| crystal | space group | theory | result |
|---|---|---|---|
| CaSn8 | P63/mmc | r2SCAN | unit cell volume 620.6 Å³; number of atoms in the cell 18; volume per atom 34.48 Å³ |
| Ga2AsBi | R3m, No. 160 | PET-OMat-S (machine-learned potential) | unit-cell volume (hexagonal axes, 12 atoms) 344.2 Å³ |
| Li2MnGeSe4 | I-42m, No. 121 | PBEsol | conventional cell volume 369.4 Å³; number of formula units Z 2; volume per atom 23.09 Å³ |
| VPt3S3Se5 | P3m1 | r2SCAN+D3(BJ) | cell volume (Z = 1) 241.6 Å³; volume per atom 20.13 Å³ |
| ZnCoS2 | P-4m2, No. 115 | r2SCAN+rVV10 | unit cell volume (Z = 1) 74.32 Å³ |
| GaAl3SbAs3 | Pmm2, No. 25 | PBEsol | cell volume 193.8 Å³; number of atoms in the cell 8 |
| Ga3PAs2 | Cmc21, No. 36 | r2SCAN | unit cell volume (24 atoms) 524.7 Å³ |
| Ba3SrHf2Se6S2 | C2, No. 5 | PBEsol | unit-cell volume (28 atoms) 874.8 Å³ |